Calculated properties

We ran r2SCAN on Th3InC2 (P63/mmc, #194) and found that its unit cell volume (Z = 2) is 283.1 Å³. We ran MACE-MPA-0 (machine-learned potential) on Ge2ZrHfO6 (P4/mmm, #123) and found that its cell volume (10 atoms) is 141.2 Å³. When InPS4 (I-4) is calculated with r2SCAN+rVV10, the cell volume is 288.5 Å³ and the number of atoms in the cell is 12. When Mg2MnPN4 (Fmm2) is calculated with MACE-MPA-0 (machine-learned potential), the volume of the conventional unit cell is 365.1 Å³, the number of atoms in the cell is 32 and the volume per atom is 11.41 Å³. When cubic antiperovskite Ca3GeO (Pm-3m, #221) is calculated with PBEsol, the unit cell volume (5 atoms) is 101.8 Å³ and the volume per atom is 20.36 Å³. When α-Sn (Fd-3m) is calculated with GFN1-xTB (tight binding), the unit cell volume (8 atoms) is 275.5 Å³ and the volume per atom is 34.43 Å³. We ran PBEsol on Ni2InSb (Pmn21) (remark: doubtful: it relaxed to a cell whose proportions differ from the given one's by over 8%) and found that its conventional cell volume is 129.5 Å³, its number of formula units Z is 2 and its volume per atom is 16.19 Å³. When GeAsSe (C2/m) is calculated with r2SCAN+rVV10, the cell volume is 338.8 Å³ and the number of formula units Z is 4. When KLiSi2O5 (P21, #4) is calculated with r2SCAN, the cell volume is 238.5 Å³ and the number of atoms in the cell is 18. We ran r2SCAN on MnCd2In4Pb2 (Immm, #71) and found that its conventional cell volume is 459.4 Å³, its number of atoms in the cell is 18 and its volume per atom is 25.52 Å³. We ran AM05 on Ni4GeSi3 (Cmc21, #36) and found that its conventional cell volume is 386.0 Å³, its number of formula units Z is 4 and its volume per atom is 12.06 Å³. We ran HSE06 on PtAg (P-6m2) and found that its unit cell volume is 32.19 Å³ and its number of formula units Z is 1. We ran r2SCAN on Sb2SeO6 (Ccce) and found that its unit cell volume (Z = 4) is 471.9 Å³ and its volume per atom is 13.11 Å³. We ran PBEsol0 on ZrHfC2 (R3m, #160) and found that its unit cell volume (hexagonal axes) is 380.5 Å³ and its number of formula units Z is 6. We ran PBEsol on Mn2BiSbSe4I2 (Cm, #8) and found that its unit cell volume is 521.8 Å³ and its number of atoms in the cell is 20. We ran r2SCAN+rVV10 on hexagonal graphite (carbon) and found that its unit cell volume (4 atoms) is 34.80 Å³ and its volume per atom is 8.700 Å³. When SrYB4 (P6/mmm, #191) is calculated with r2SCAN, the unit cell volume is 78.78 Å³ and the number of atoms in the cell is 6. When Mg2TeO5 (Cmcm, #63) is calculated with PBEsol, the cell volume V is 393.6 Å³ and the number of atoms in the cell is 32. When Na3Ag3Sb2 (R-3m) is calculated with HSE06, the unit cell volume (hexagonal axes, Z = 3) is 636.0 Å³. When Y2SiGeO7 (Cm) is calculated with MACE-MPA-0 (machine-learned potential), the unit cell volume is 307.5 Å³ and the number of atoms in the cell is 22. When Ca2H2Br (P-3m1, #164) is calculated with r2SCAN+rVV10, the volume of the unit cell is 91.05 Å³ and the number of formula units Z is 1. We ran PBEsol on SnSiGe2 (Cm, #8) and found that its unit cell volume is 588.4 Å³ and its number of atoms in the cell is 24. We ran PBEsol on CdZnS2 (P3m1) and found that its unit cell volume is 89.24 Å³ and its number of formula units Z is 1. When YDS (P41212, #92) is calculated with r2SCAN, the conventional cell volume (44 atoms) is 535.5 Å³ and the volume per atom is 12.17 Å³. When MnIrCoGe (F-43m, #216) is calculated with PBEsol, the unit-cell volume is 203.4 Å³ and the number of atoms in the cell is 16. When CaCu4In (F-43m, #216) is calculated with PBEsol, the cell volume (24 atoms) is 363.4 Å³. We ran PBEsol on TaMnNiRh (I-4m2, #119) and found that its unit cell volume is 105.3 Å³, its number of atoms in the cell is 8 and its volume per atom is 13.16 Å³. We ran SevenNet-l3i5 (machine-learned potential) on Mg3ZnO4 (I4/mmm) and found that its cell volume V is 313.3 Å³, its number of atoms in the cell is 32 and its volume per atom is 9.791 Å³. We ran r2SCAN+rVV10 on Ba2Ag2Te3 (R-3m, #166) and found that its conventional cell volume (hexagonal axes) is 717.1 Å³, its number of atoms in the cell is 21 and its volume per atom is 34.15 Å³. When In3Ga2As2Sb3 (I-4m2, #119) is calculated with SevenNet-0 (machine-learned potential), the volume of the conventional unit cell is 621.0 Å³ and the number of atoms in the cell is 20. We ran PET-OMat-S+D3(BJ) (machine-learned potential) on Cd5MgSe4Te2 (P3m1) and found that its unit cell volume is 361.7 Å³ and its number of formula units Z is 1. When LBO (LiB3O5) (Pna21) is calculated with optB88-vdW, the unit cell volume is 322.6 Å³ and the number of formula units Z is 4.